Compound	Symmetry	Method	Result
Ba2Pt4Ga3Bi	P-4m2	r2SCAN meta-GGA	volume of the conventional unit cell 222.6 Å³; number of formula units Z 1
AuIn2	Fm-3m	PBE0	volume of the conventional unit cell 283.8 Å³; number of atoms in the cell 12
Sc4YN5	I4/mmm, #139	PET-OMAD-S (machine-learned potential)	volume of the conventional unit cell 236.7 Å³; number of atoms in the cell 20
Sb2Se3	P21/m	DFT-LDA	volume of the conventional unit cell 278.4 Å³; number of formula units Z 2; volume per atom 27.84 Å³
BaPt3Ga2	P6/mmm, #191	PET-OMat-S (machine-learned potential)	volume of the conventional unit cell (6 atoms) 118.4 Å³
ErMoN2	Pnma, #62	r2SCAN meta-GGA	volume of the conventional unit cell 187.2 Å³; number of atoms in the cell 16
Sm2GaTe	R-3m, #166	r2SCAN meta-GGA	volume of the conventional unit cell (hexagonal axes, 12 atoms) 349.8 Å³
Zn4SeTe3	Cm, #8	PET-OMat-S (machine-learned potential)	volume of the conventional unit cell 449.2 Å³; number of formula units Z 2
Ca2InGaON2	Pnma, #62	r2SCAN meta-GGA	volume of the conventional unit cell 408.8 Å³; number of atoms in the cell 28
LiCmSiO4	P21/c, #14	r2SCAN meta-GGA	volume of the conventional unit cell (28 atoms) 355.3 Å³
HfS2	Fd-3m	r2SCAN meta-GGA	volume of the conventional unit cell (48 atoms) 1102 Å³; volume per atom 22.95 Å³
Ag2HgSnSe4	Pmn21	PET-OMAD-S+D3(BJ) (machine-learned potential)	volume of the conventional unit cell (Z = 2) 420.4 Å³; volume per atom 26.28 Å³